First-principles data

1. Sr3CeTi4O12 in Pm: r2SCAN+U unit cell volume (20 atoms) 239.6 Å³, volume per atom 11.98 Å³
2. Ti4Sn3SrO12 in Amm2: DFT-PBEsol unit cell volume (Z = 2) 518.9 Å³
3. CdCl2-type CoCl2 in R-3m: PBE+U unit cell volume (hexagonal axes) 227.3 Å³, number of atoms in the cell 9
4. PrRe2Al2C in P4/mmm: DFT-r2SCAN unit cell volume (6 atoms) 99.06 Å³, volume per atom 16.51 Å³